Calculated properties

SevenNet-0+D3(BJ) (machine-learned potential) run on Li2H4O2BrI (#25) finished: unit cell volume = 135.2 Å³, number of formula units Z = 1, volume per atom = 13.52 Å³
LDA run on Tl2SnPbS3 (Cm) finished: unit cell volume (14 atoms) = 354.7 Å³, volume per atom = 25.34 Å³
r²SCAN+rVV10 run on KNi2AlO6 (#162) finished: unit cell volume (Z = 1) = 127.9 Å³, volume per atom = 12.79 Å³
SevenNet-0 (machine-learned potential) run on RuIr6Ni (P4/mmm) finished: volume of the unit cell = 112.7 Å³, number of formula units Z = 1, volume per atom = 14.09 Å³
PBEsol run on Ti3Mn (#71) finished: unit cell volume (8 atoms) = 117.5 Å³
r²SCAN run on Ca2Pt2GaSn3 (#8) finished: volume of the unit cell (Z = 2) = 350.1 Å³
r²SCAN+U run on InMoOF2 (#123) finished: volume of the conventional unit cell = 74.55 Å³, number of formula units Z = 1
r²SCAN+U run on ZnMnO2 (I-42d) finished: conventional cell volume = 200.2 Å³, number of atoms in the cell = 16, volume per atom = 12.51 Å³
r²SCAN run on wurtzite InAs (#186) finished: cell volume V (4 atoms) = 114.0 Å³
r²SCAN+rVV10 run on D022 TaNi3 (#139) finished: unit cell volume (Z = 2) = 95.12 Å³
LDA run on Ir (#227) finished: unit cell volume (24 atoms) = 357.3 Å³, volume per atom = 14.89 Å³
r²SCAN run on Lu4Nb3SbO16 (#5) finished: unit cell volume = 572.6 Å³, number of atoms in the cell = 48
PBE run on TiVO4 (#65) finished: unit cell volume (Z = 2) = 124.6 Å³
r²SCAN+rVV10 run on In3Se4S (R-3m) finished: unit cell volume (hexagonal axes, 24 atoms) = 589.9 Å³
r²SCAN run on NiAlGe2 (#139) finished: unit cell volume = 255.4 Å³, number of formula units Z = 4
r²SCAN+D3(BJ) run on C4H9Cl2F3O3PSeSb (#14) finished: cell volume V (96 atoms) = 1341 Å³
HSE12s run on LuScHf2Ge8 (Cm) finished: cell volume V = 443.8 Å³, number of formula units Z = 2
PBEsol run on ordered ZnSn0.5Ge0.5N2 (#7) finished: conventional cell volume = 197.3 Å³, number of atoms in the cell = 16
r²SCAN+D3(BJ) run on C8H4N2S2 (P21/c) finished: volume of the unit cell (32 atoms) = 367.8 Å³
PET-OMat-S (machine-learned potential) run on PtNiSi2 (#26) finished: unit cell volume = 109.6 Å³, number of formula units Z = 2, volume per atom = 13.70 Å³
PBE run on La3Mg3Ag2Zn (#189) finished: unit cell volume (9 atoms) = 236.0 Å³
r²SCAN run on TaNb3As2N2 (Cm) finished: unit cell volume (16 atoms) = 225.2 Å³
r²SCAN+rVV10 run on ScSbSe3 (#62) finished: conventional cell volume (Z = 4) = 533.2 Å³
r²SCAN run on TaCu3 (P4/mmm) finished: cell volume (Z = 1) = 52.48 Å³